Computed values

At the PBEsol with spin–orbit coupling level, Ta8W [I4/mmm] shows a superconducting temperature at other mu star (0.10) of 5.5 K and a superconducting temperature at other mu star (0.16) of 2.9 K.
According to r²SCAN, CaCoSi [P4/nmm] has a superconducting temperature at other mu star (0.10) of 0.00 K and a superconducting temperature at other mu star (0.16) of 0.00 K.
According to r²SCAN, BaPtSb [P-6m2] has a superconducting temperature at other mu star (0.10) of 2.5 K and a superconducting temperature at other mu star (0.16) of 1.3 K.
At the r²SCAN level, Pd2As [Cmc21] shows a superconducting temperature at other mu star (0.10) of 1.5 K and a superconducting temperature at other mu star (0.16) of 0.63 K.